r²SCAN+rVV10 with HSE06 band edges predicts that F_O in triclinic C17H15N3O4S (P-1, triclinic) (site 2i at 0.48 0.56 0.74, in equilibrium with the phases into which the crystal would decompose) has a formation energy for EF in the middle of the band gap of 1.50 eV. MACE-MPA-0 (machine-learned potential) predicts that hexagonal iridium zinc germanide (IrZn2Ge) (P63/mmc, hexagonal) has an elastic tensor component C44 of 39.12 GPa, an isotropic Poisson ratio (VRH) of 0.375, an aggregate compressional wave velocity VP of 4.279 km/s, a polycrystalline transverse sound velocity of 1.915 km/s and a ΘD (elastic) of 256.3 K.